Simulation summary

Compound, Space group, Functional, Result
CN2OS2, "P212121, orthorhombic", rev-vdW-DF2, cell volume 413.5 Å³; number of atoms in the cell 24
intermetallic Mo2NiRh, "Cmmm, orthorhombic", PET-OMat-S (machine-learned potential), cell volume (8 atoms) 112.1 Å³